DFT results

## Co₄MoHf [#216]
DFT-r2SCAN results
field gradient Vzz (Hf): 0.00 ×10²¹ V/m²
field gradient Vzz (Mo): 0.00 ×10²¹ V/m²
field gradient Vzz (Co): -3.85 ×10²¹ V/m²
field gradient's asymmetry (Co): 0.00
quadrupole coupling size (Co): 39.1 MHz
highest NQR line (Co): 8.39 MHz

## CuTi2(PO4)3 [R-3c]
DFT-r2SCAN results
field gradient Vzz (Cu): 3.47 ×10²¹ V/m²
field gradient's asymmetry (Cu): 0.00
quadrupole coupling size (Cu): 18.5 MHz
highest NQR line (Cu): 9.24 MHz
field gradient Vzz (Ti): 0.102 ×10²¹ V/m²
field gradient's asymmetry (Ti): 0.00

## RbYCuSe3 [P21/m]
r2SCAN+rVV10 results
field gradient Vzz (Rb): -2.67 ×10²¹ V/m²
field gradient's asymmetry (Rb): 0.29
quadrupole coupling size (Rb): 8.62 MHz
highest NQR line (Rb): 4.37 MHz
field gradient Vzz (Y): 2.42 ×10²¹ V/m²
field gradient's asymmetry (Y): 0.01

## Pt₃HfSc₂Ge₃ [#38]
DFT-r2SCAN results
field gradient Vzz (Sc): -0.45 ×10²¹ V/m²
field gradient's asymmetry (Sc): 0.08
quadrupole coupling size (Sc): 2.39 MHz
highest NQR line (Sc): 0.512 MHz

## Rb2InNpCl6 [P21/c]
r2SCAN+U results
field gradient Vzz (Rb): -1.96 ×10²¹ V/m²
field gradient's asymmetry (Rb): 0.81
quadrupole coupling size (Rb): 6.31 MHz
highest NQR line (Rb): 3.48 MHz
field gradient Vzz (In): -1.23 ×10²¹ V/m²
field gradient's asymmetry (In): 0.46

## GaV₁₂Ge₃ [#47]
DFT-r2SCAN results
field gradient Vzz (Ga): -0.33 ×10²¹ V/m²
field gradient's asymmetry (Ga): 0.78
quadrupole coupling size (Ga): 1.36 MHz
highest NQR line (Ga): 0.745 MHz

## ZnPdZr₂ [#139]
DFT-r2SCAN results
field gradient Vzz (Zr): -1.74 ×10²¹ V/m²
field gradient's asymmetry (Zr): 0.00
quadrupole coupling size (Zr): 7.42 MHz
highest NQR line (Zr): 2.23 MHz
field gradient Vzz (Pd): -1.18 ×10²¹ V/m²
field gradient's asymmetry (Pd): 0.00

## RaYbAgS3 [C2/m]
DFT-r2SCAN results
field gradient Vzz (Ag): -3.58 ×10²¹ V/m²
field gradient's asymmetry (Ag): 0.47
field gradient Vzz (Ra): -8.65 ×10²¹ V/m²
field gradient's asymmetry (Ra): 0.13

## Cu₂PbTl₃F₉ [#5]
r2SCAN+U results
field gradient Vzz (Pb): 12.3 ×10²¹ V/m²
field gradient's asymmetry (Pb): 0.77
field gradient Vzz (Cu): -21.4 ×10²¹ V/m²
field gradient's asymmetry (Cu): 0.38
quadrupole coupling size (Cu): 114 MHz
highest NQR line (Cu): 58.2 MHz

## C14 Co₂Mg
DFT-r2SCAN results
field gradient Vzz (Mg): -0.18 ×10²¹ V/m²
field gradient's asymmetry (Mg): 0.00
quadrupole coupling size (Mg): 0.871 MHz
highest NQR line (Mg): 0.261 MHz

## CaBr₄ [#2]
r2SCAN+rVV10 results
field gradient Vzz (Ca): 1.29 ×10²¹ V/m²
field gradient's asymmetry (Ca): 0.30
quadrupole coupling size (Ca): 1.27 MHz
highest NQR line (Ca): 0.269 MHz

## MoTiY₂O₈ [#82]
DFT-r2SCAN results
field gradient Vzz (Ti): 3.84 ×10²¹ V/m²
field gradient's asymmetry (Ti): 0.00
quadrupole coupling size (Ti): 23.0 MHz
highest NQR line (Ti): 4.92 MHz
field gradient Vzz (Mo): 10.3 ×10²¹ V/m²
field gradient's asymmetry (Mo): 0.00